First-principles data

IrO3 (iridium(VI) oxide) in No. 182, (10-10) surface, top layer a half-occupied layer of O, then IrO2; r2SCAN meta-GGA; E_vac − E_F: 7.1 eV
Ba2Mg17 in R-3m, (11-20) surface, ending in 2 Mg over Mg; r2SCAN meta-GGA; E_vac − E_F: 3.6 eV
B4ErW (1 0 0) in No. 55; r2SCAN meta-GGA; E_vac − E_F: 4.4 eV
NaAl4W3Re4O27 in Pmc21, (110) surface; r2SCAN meta-GGA; E_vac − E_F: 5.8 eV
LiRu6Ta5 (1 2 3) in No. 71; r2SCAN meta-GGA; E_vac − E_F: 4.6 eV
Fe3Co4Ge in P4/mmm, (001) surface, ending in 2 Co over 2 Fe; r2SCAN meta-GGA; E_vac − E_F: 4.0 eV
Nb2Co3Cu in Ama2, (110) surface, 8.5 Å film; r2SCAN meta-GGA; E_vac − E_F: 4.1 eV
As2Sc3Se (1 0 5) in No. 71; r2SCAN+rVV10; E_vac − E_F: 3.5 eV
GaRhY (0 0 1) in No. 62, top layer Ga, then Rh; r2SCAN meta-GGA; E_vac − E_F: 4.1 eV
Ge3SbSe6 (0 0 1) in No. 11, top layer a half-occupied layer of Se, then Se and Ge; r2SCAN+rVV10; E_vac − E_F: 4.8 eV
Ba3Sn2 in R-3, (10-11) surface; r2SCAN+rVV10; E_vac − E_F: 2.7 eV
magnetite (Fe3O4) in Fd-3m, (100) surface, ending in Fe over Fe2O4; r2SCAN meta-GGA; E_vac − E_F: 3.8 eV [experimental value: Fe3O4 (magnetite, Fd-3m): work function = 5.2 eV (approximate value)]
Hf2InZn, slab model of the (110) surface, approximately 8 Å thick, with Ga on the outermost In sites; DFT (PBEsol); E_vac − E_F: 3.8 eV
Sc3O4 in Cmmm, (010) surface; r2SCAN meta-GGA; E_vac − E_F: 1.9 eV
CoFe7 (10-11) in No. 166, top layer Fe, then Fe, Fe and Co; r2SCAN meta-GGA; E_vac − E_F: 3.9 eV
YNiCu in Pmma, (110) surface, 9.4 Å film; optPBE-vdW; E_vac − E_F: 3.5 eV